1. hcp Mg in P6<sub>3</sub>/mmc: vdW-DF2 unit-cell volume 45.72 Å³, number of atoms in the cell 2
2. ordered InP<sub>0.5</sub>Sb<sub>0.5</sub> in P3m1: r2SCAN+SOC unit cell volume (12 atoms) 363.4 Å³
3. Ni<sub>9</sub>PtCo<sub>2</sub> in P4/mmm: PET-OMat-S (machine-learned potential) volume of the conventional unit cell (12 atoms) 135.0 Å³
4. NiPtIr<sub>2</sub> in I-4m2: HSE06 cell volume (Z = 2) 107.4 Å³, volume per atom 13.42 Å³
5. BiSF in I4/m: r²SCAN unit cell volume (24 atoms) 627.1 Å³
6. Ni<sub>4</sub>RhW in F-43m: mBEEF volume of the conventional unit cell (24 atoms) 273.5 Å³
7. Ga<sub>2</sub>Nb<sub>3</sub> in P4/mbm: HSE03 cell volume 166.6 Å³, number of atoms in the cell 10
8. Ga<sub>4</sub>BaSe<sub>7</sub> in Pc: r2SCAN+D4 conventional cell volume (Z = 2) 632.4 Å³
9. K2Ba13S14 in I4/m: r²SCAN cell volume (Z = 2) 1996 Å³
10. sphene (TiCaSiO<sub>5</sub>) in C2/c: LAK unit-cell volume 373.1 Å³, number of formula units Z 4
11. Sn<sub>3</sub>Th<sub>5</sub> in P6<sub>3</sub>/mcm: PBEsol volume of the conventional unit cell (16 atoms) 478.8 Å³, volume per atom 29.93 Å³
12. Bi<sub>3</sub>Te<sub>3</sub>BrCl<sub>2</sub> in P31m: r2SCAN+rVV10 unit-cell volume 304.7 Å³, number of formula units Z 1
13. Lu2SbS3Br3 in P21/m: r2SCAN+D4 unit-cell volume 517.7 Å³, number of formula units Z 2
14. InNa<sub>5</sub>P<sub>6</sub>O<sub>18</sub> in P1: r2SCAN+rVV10 volume of the conventional unit cell (30 atoms) 387.0 Å³
15. TiNiGeSi in Pmn21: PBEsol unit cell volume 107.7 Å³, number of atoms in the cell 8
16. Pu<sub>3</sub>PbK<sub>3</sub>Se<sub>8</sub> in R-3m: r2SCAN+rVV10 unit cell volume (hexagonal axes) 1400 Å³, number of formula units Z 3
17. Fe4Al3Ge in I4/mmm: r²SCAN cell volume 201.4 Å³, number of atoms in the cell 16
18. NpTl<sub>3</sub>Sb<sub>2</sub>Te<sub>6</sub> in C2/m: r2SCAN+rVV10 cell volume V (24 atoms) 823.0 Å³
19. antiperovskite PbLa<sub>3</sub>C: PBE unit cell volume 144.0 Å³, number of formula units Z 1
20. LuPO3 in R-3c: r²SCAN unit cell volume (hexagonal axes) 387.1 Å³, number of atoms in the cell 30
21. Al in P6/mmm: PET-MAD-S 1.6 (machine-learned potential) unit cell volume 18.40 Å³, number of atoms in the cell 1, volume per atom 18.40 Å³
22. NbInAl2 in I4/mmm: PBEsol cell volume V 138.7 Å³, number of atoms in the cell 8, volume per atom 17.34 Å³
23. Co<sub>8</sub>Ta<sub>3</sub>Ti in P-4m2: PBEsol cell volume V (12 atoms) 146.0 Å³
24. Hf<sub>2</sub>VSeS<sub>5</sub> in Cm: rVV10 cell volume 391.2 Å³, number of formula units Z 2, volume per atom 21.73 Å³
25. Rb2Tl3Br5 in C2/m: r2SCAN+rVV10 unit cell volume 748.6 Å³, number of formula units Z 2
26. VAlO<sub>4</sub> in P-1: r²SCAN conventional cell volume 424.4 Å³, number of formula units Z 6
27. Zn<sub>3</sub>Se<sub>2</sub>Te in Imm2: PBEsol unit cell volume 290.0 Å³, number of atoms in the cell 12, volume per atom 24.16 Å³
28. SnAuSb<sub>2</sub> in Cmmm: HISS unit-cell volume (8 atoms) 203.2 Å³, volume per atom 25.40 Å³
29. defect chalcopyrite CdIn2Te4 in I-4: LDA unit cell volume 461.5 Å³, number of atoms in the cell 14
30. CoAl2 in Cmcm: LDA unit cell volume 148.0 Å³, number of formula units Z 4
31. Ir<sub>3</sub>RhLa<sub>2</sub>Si<sub>4</sub> in P-4m2: r²SCAN volume of the conventional unit cell 176.0 Å³, number of formula units Z 1
32. Hg<sub>4</sub>Cu<sub>3</sub>Au in P4/mmm: SG4 unit cell volume (8 atoms) 133.4 Å³